{"compound": "La3RhAl", "space_group": "C2/m", "method": "DFT (r2SCAN)", "permittivity at 633 nm (ε1)": -3.4, "permittivity at 633 nm (ε2)": 21}
{"compound": "BaAg2Ga3", "space_group": "Cmcm", "method": "DFT (r2SCAN)", "permittivity at 633 nm (ε1)": -4.1, "permittivity at 633 nm (ε2)": 26}
{"compound": "La₃Co₂Ga₃", "space_group": "C2/m, monoclinic", "method": "DFT (r2SCAN)", "permittivity at 633 nm (ε1)": -0.38, "permittivity at 633 nm (ε2)": 21}
{"compound": "Mg₄IrZn₂", "space_group": "R-3m, rhombohedral", "method": "DFT (r2SCAN)", "permittivity at 633 nm (ε1)": -8.3, "permittivity at 633 nm (ε2)": 29}
{"compound": "Sc₅Rh₆In", "space_group": "Cmmm, orthorhombic", "method": "DFT (r2SCAN)", "permittivity at 633 nm (ε1)": -4.3, "permittivity at 633 nm (ε2)": 12}
{"compound": "BaRuAgP", "space_group": "P4/nmm, tetragonal", "method": "DFT (r2SCAN)", "permittivity at 633 nm (ε1)": -0.30, "permittivity at 633 nm (ε2)": 14}
{"compound": "TaRu₃", "space_group": "Pm-3m, cubic", "method": "DFT (r2SCAN)", "permittivity at 633 nm (ε1)": -6.2, "permittivity at 633 nm (ε2)": 22}
{"compound": "Y2IrPt3Al4", "space_group": "P-4m2", "method": "DFT (r2SCAN)", "permittivity at 633 nm (ε1)": -3.7, "permittivity at 633 nm (ε2)": 16}